| compound | space group | case | method | frequency at 50% cumulative lattice thermal conductivity [cm-1] | frequency at 90% cumulative lattice thermal conductivity [cm-1] |
|---|---|---|---|---|---|
| KZnAs | P6₃/mmc | temp. 600 K | r²SCAN+rVV10 | 64 | 146 |
| Ti₇TaC₈ | Fm3̄m | temp. 300 K | DFT (r2SCAN) | 96 | 370 |
| AuAlSe2 | P42/m | at 600 K | r²SCAN+rVV10 | 31 | 146 |
| ordered Mg₀.₂₅Cd₀.₇₅S | P4̄3m | temp. 300 K | r²SCAN+rVV10 | 33 | 67 |
| MnRhTiS₄ | Cm | temp. 300 K | DFT (r2SCAN) | 60 | 133 |
| CaLu₂O₄ | Cmcm | temp. 600 K | DFT (r2SCAN) | 71 | 227 |
| LaAuO₃ | Pbcm | temp. 300 K | DFT (r2SCAN) | 46 | 119 |
| ZnBeTe2 | Cm | at 600 K | r²SCAN+rVV10 | 40 | 96 |
| ordered PtSe₀.₅S₁.₅ | C2/m | temp. 600 K | r²SCAN+rVV10 | 71 | 120 |
| Ba₂ZnAsN | P2₁/m | temp. 300 K | r²SCAN+rVV10 | 40 | 110 |
| β-cerium disulfide | - | temp. 300 K | DFT (r2SCAN) | 51 | 125 |
| Y₂Ti₂O₅Se₂ | I4/mmm | temp. 300 K | DFT (r2SCAN) | 83 | 305 |
| ordered AlSb₀.₅P₀.₅ | I4̄2d | temp. 300 K | r²SCAN+rVV10 | 44 | 97 |
| ordered MgSe₀.₅S₀.₅ | I4̄2d | temp. 300 K | DFT (r2SCAN) | 52 | 130 |
| CuCoCrO4 | P4122 | at 300 K | r²SCAN+U | 58 | 277 |
| ordered Ca₃BiAs₀.₅P₀.₅ | P2₁/c | temp. 300 K | r²SCAN+rVV10 | 33 | 204 |
| Ga₂TeSe₂ | I4₁md | temp. 600 K | r²SCAN+rVV10 | 23 | 113 |
| YbOCl | R-3m | at 300 K | r²SCAN+rVV10 | 65 | 131 |
| erbium chromite | Pnma | temp. 300 K | r²SCAN+U | 64 | 251 |
| RbCr₅S₈ | C2/m | temp. 600 K | DFT (r2SCAN) | 102 | 203 |
| Rb₂GeSi₃O₉ | P6₃/m | temp. 300 K | DFT (r2SCAN) | 66 | 309 |
| BaMg₂Si₂O₇ | C2/c | temp. 300 K | DFT (r2SCAN) | 48 | 309 |
| ordered Mg₀.₅Hg₀.₅O | C2/c | temp. 300 K | DFT (r2SCAN) | 68 | 203 |
| BiSb3Te6 | R3m | at 300 K | r²SCAN+rVV10 | 27 | 94 |
| BaSrMgSe₃ | Pnma | temp. 600 K | r²SCAN+rVV10 | 40 | 102 |
| hexagonal perovskite rubidium magnesium hydride | P6₃/mmc | temp. 300 K | DFT (r2SCAN) | 50 | 82 |
| GaRuSbO6 | P42nm | at 600 K | DFT (r2SCAN) | 99 | 231 |
| BaAuF₆ | P1̄ | temp. 300 K | DFT (r2SCAN) | 50 | 169 |
| CuAlGeTe₄ | I4̄ | temp. 300 K | r²SCAN+rVV10 | 36 | 68 |
| CuIn3P2S2 | P-4m2 | at 300 K | DFT (r2SCAN) | 37 | 87 |
| AuAsSe | Cm | at 600 K | r²SCAN+rVV10 | 45 | 76 |
| WRu₃ | P6̄m2 | temp. 300 K | DFT (r2SCAN) | 123 | 182 |